Computed values

C10H8FNO2S [P-1] by SevenNet-0+D3(BJ) (machine-learned potential) => cell volume 475.2 Å³, number of formula units Z 2
Ga6Rh4Y [P-6m2] by r2SCAN meta-GGA => unit cell volume 177.3 Å³, number of atoms in the cell 11
C22H24Cl4Cu2N6S2 [P-1] by r²SCAN+rVV10 => unit cell volume 658.8 Å³, number of atoms in the cell 60
AlCY [Cmcm] by PET-OMat-S (machine-learned potential) => cell volume 197.1 Å³, number of atoms in the cell 12, volume per atom 16.43 Å³
SnSb2Se2Te2 [I-4m2] by DFT (PBEsol) => volume of the unit cell 409.2 Å³, number of atoms in the cell 14, volume per atom 29.23 Å³
anatase-type O2Zr by DFT (PBE) => conventional cell volume 175.1 Å³, number of formula units Z 4, volume per atom 14.59 Å³
KO3Sb [R-3] by r2SCAN meta-GGA => unit cell volume (hexagonal axes, 30 atoms) 461.7 Å³, volume per atom 15.39 Å³
AlAs2In6N5 [R3m] by revPBE => unit cell volume (hexagonal axes, Z = 3) 806.0 Å³
Cd3Se2Te [P3m1] by PBEsol+U+D4 => unit cell volume 176.6 Å³, number of formula units Z 1
Bi6SeTe5 [P3m1] by PET-OMAD-S+D3(BJ) (machine-learned potential) => cell volume 370.6 Å³, number of atoms in the cell 12
Co2GeSi [P2_1] by r2SCAN meta-GGA => unit cell volume 90.03 Å³, number of atoms in the cell 8, volume per atom 11.25 Å³
BaMg3Cd2Bi4 [P-3m1] by r²SCAN+rVV10 => cell volume 309.5 Å³, number of atoms in the cell 10
GaNTi3 [Pm-3m] by r2SCAN meta-GGA => conventional cell volume (5 atoms) 68.50 Å³, volume per atom 13.70 Å³
Ta [Fm-3m] by rev-vdW-DF2 => cell volume (4 atoms) 73.95 Å³
ClCs2I5Sn [I4mm] by r²SCAN+rVV10 => unit-cell volume (Z = 2) 754.6 Å³
C3GaNSi3 [Pm] by PET-OMAD-S (machine-learned potential) => cell volume V 84.23 Å³, number of atoms in the cell 8
AuCoHf2 [P2_1/m] by DFT (PBEsol) => unit cell volume 139.6 Å³, number of formula units Z 2, volume per atom 17.45 Å³
Ag2PdSn [Fm-3m] by SevenNet-l3i5 (machine-learned potential) => unit-cell volume (16 atoms) 293.3 Å³
GeIn2NiO6 [P1] by r²SCAN+U => cell volume 228.6 Å³, number of formula units Z 2
Cu2HfP2 [C2/m] by DFT (PBEsol) => unit cell volume (Z = 2) 148.4 Å³
half-Heusler ZrNiSn [F-43m] by r2SCAN meta-GGA => cell volume V 228.7 Å³, number of formula units Z 4, volume per atom 19.06 Å³
AlBa2Ir [R3m] by r2SCAN meta-GGA => unit cell volume (hexagonal axes, Z = 3) 447.9 Å³, volume per atom 37.33 Å³
TiVH4 [P4/mmm] by r2SCAN meta-GGA => unit-cell volume 41.22 Å³, number of atoms in the cell 6
KRhTe2 [R-3m] by TM => unit-cell volume (hexagonal axes) 329.5 Å³, number of formula units Z 3
AuSbSn2 [C2/m] by DFT (PBEsol) => unit cell volume (Z = 2) 201.0 Å³, volume per atom 25.13 Å³
BaBr2H [Pm] by PET-OMAD-S+D3(BJ) (machine-learned potential) => unit cell volume 220.3 Å³, number of formula units Z 2
Au2Se4SiSr [I222] by DFT (PBEsol) => unit-cell volume (16 atoms) 405.7 Å³, volume per atom 25.36 Å³
Sn3GeTe4 [Cmmm] by PET-OMat-S (machine-learned potential) => cell volume V 502.0 Å³, number of formula units Z 2
KNa2POS3 [Cm] by HSE06 hybrid DFT => unit-cell volume 358.1 Å³, number of atoms in the cell 16, volume per atom 22.38 Å³
Co2FeSi [Fm-3m] by optB86b-vdW => unit cell volume (Z = 4) 174.7 Å³
CF2Sc2 [R-3m] by SevenNet-0+D3(BJ) (machine-learned potential) => conventional cell volume (hexagonal axes) 194.3 Å³, number of atoms in the cell 15
O6SnSr2Zr [P4/m] by rigid-ion Morse (force field) => unit cell volume 137.7 Å³, number of formula units Z 1